Simulation summary

Within r²SCAN+rVV10, a film of P6<sub>3</sub>/mmc PdTe(0001) on Fm-3m Mg<sub>2</sub>Sn(111) is found to have a shortest nearest-neighbor distance across the interface of 2.48 Å and an interface dipole barrier of 1.72 eV.